DFT results

CuRhCaSi2 in No. 119 / r2SCAN meta-GGA / Bader partial charge averaged over Ca sites 1.40 e / Bader partial charge averaged over Rh sites -1.13 e / Bader partial charge averaged over Cu sites -0.21 e / Bader partial charge averaged over Si sites -0.03 e
Ir3Y4Ge in No. 25 / r2SCAN meta-GGA / Bader partial charge averaged over Y sites 1.67 e / Bader partial charge averaged over Ir sites -1.84 e / Bader partial charge averaged over Ge sites -1.16 e
Nb3Rh2Pt in P4/mmm / r2SCAN meta-GGA / Bader partial charge averaged over Nb sites 1.06 e / Bader partial charge averaged over Rh sites -1.03 e / Bader partial charge averaged over Pt sites -1.12 e
CaAuIn2 in Cmcm / r2SCAN meta-GGA / Bader partial charge averaged over Ca sites 1.40 e / Bader partial charge averaged over Au sites -1.38 e / Bader partial charge averaged over In sites -0.01 e
In5CuTe8 in No. 111 / r²SCAN+rVV10 / Bader partial charge averaged over Cu sites 0.21 e / Bader partial charge averaged over In sites 0.79 e / Bader partial charge averaged over Te sites -0.52 e
Th2AcCs3Te6 in No. 12 / r²SCAN+rVV10 / Bader partial charge averaged over Cs sites 0.73 e / Bader partial charge averaged over Ac sites 1.79 e / Bader partial charge averaged over Th sites 1.92 e / Bader partial charge averaged over Te sites -1.30 e
Zr5ScN6 in No. 12 / r2SCAN meta-GGA / Bader partial charge averaged over Sc sites 1.79 e / Bader partial charge averaged over Zr sites 2.00 e / Bader partial charge averaged over N sites -1.97 e
Al9Fe3Si in No. 194 / r2SCAN meta-GGA / Bader partial charge averaged over Fe sites -3.23 e / Bader partial charge averaged over Al sites 1.21 e / Bader partial charge averaged over Si sites -1.18 e
RaHfSe3 in C2/m / r²SCAN+rVV10 / Bader partial charge averaged over Ra sites 1.56 e / Bader partial charge averaged over Hf sites 2.05 e / Bader partial charge averaged over Se sites -1.21 e
ordered Ba0.5Sr0.5Au2 in No. 191 / r2SCAN meta-GGA / Bader partial charge averaged over Ba sites 1.38 e / Bader partial charge averaged over Sr sites 1.46 e / Bader partial charge averaged over Au sites -0.71 e
LaGeTe3 in No. 14 / r²SCAN+rVV10 / Bader partial charge averaged over La sites 1.76 e / Bader partial charge averaged over Ge sites 0.32 e / Bader partial charge averaged over Te sites -0.69 e
CuAsOSe in No. 4 / r2SCAN meta-GGA / Bader partial charge averaged over Cu sites 0.37 e / Bader partial charge averaged over As sites 1.41 e / Bader partial charge averaged over O sites -1.21 e / Bader partial charge averaged over Se sites -0.57 e
ordered Ba0.5Sr0.5MoO3 in No. 139 / r²SCAN+U / Bader partial charge averaged over Ba sites 1.57 e / Bader partial charge averaged over Sr sites 1.65 e / Bader partial charge averaged over Mo sites 2.31 e / Bader partial charge averaged over O sites -1.31 e
C15H9NO3 in No. 2 / r²SCAN+rVV10 / Bader partial charge averaged over C sites 0.28 e / Bader partial charge averaged over H sites 0.09 e / Bader partial charge averaged over O sites -1.18 e / Bader partial charge averaged over N sites -1.40 e
ordered La2Sn0.5Si0.5Te in No. 10 / r²SCAN+rVV10 / Bader partial charge averaged over La sites 1.55 e / Bader partial charge averaged over Sn sites -1.71 e / Bader partial charge averaged over Si sites -1.88 e / Bader partial charge averaged over Te sites -1.31 e
Ru3Ba5O12 in No. 62 / r2SCAN meta-GGA / Bader partial charge averaged over Ba sites 1.61 e / Bader partial charge averaged over Ru sites 1.88 e / Bader partial charge averaged over O sites -1.14 e
AuPtNb2 in No. 139 / r2SCAN meta-GGA / Bader partial charge averaged over Nb sites 1.05 e / Bader partial charge averaged over Pt sites -1.13 e / Bader partial charge averaged over Au sites -0.97 e
Y8NiAu2 in C2/m / r2SCAN meta-GGA / Bader partial charge averaged over Y sites 1.15 e / Bader partial charge averaged over Ni sites -3.03 e / Bader partial charge averaged over Au sites -3.07 e
In2Ag3Sr2 in No. 63 / r2SCAN meta-GGA / Bader partial charge averaged over Sr sites 1.38 e / Bader partial charge averaged over Ag sites -0.81 e / Bader partial charge averaged over In sites -0.16 e
Fe5Mn in No. 38 / r2SCAN meta-GGA / Bader partial charge averaged over Mn sites 0.20 e / Bader partial charge averaged over Fe sites -0.04 e
Ba3CaTc2O9 in P-3m1 / r2SCAN meta-GGA / Bader partial charge averaged over Ba sites 1.59 e / Bader partial charge averaged over Ca sites 1.55 e / Bader partial charge averaged over Tc sites 2.30 e / Bader partial charge averaged over O sites -1.21 e
Al2Sc6ON in No. 225 / r2SCAN meta-GGA / Bader partial charge averaged over Sc sites 1.38 e / Bader partial charge averaged over Al sites -2.30 e / Bader partial charge averaged over O sites -1.59 e / Bader partial charge averaged over N sites -2.10 e
Pd5CaSb2 in No. 71 / r2SCAN meta-GGA / Bader partial charge averaged over Ca sites 1.46 e / Bader partial charge averaged over Pd sites -0.40 e / Bader partial charge averaged over Sb sites 0.26 e
PdCo8Hf3 in No. 160 / r2SCAN meta-GGA / Bader partial charge averaged over Hf sites 1.53 e / Bader partial charge averaged over Co sites -0.48 e / Bader partial charge averaged over Pd sites -0.75 e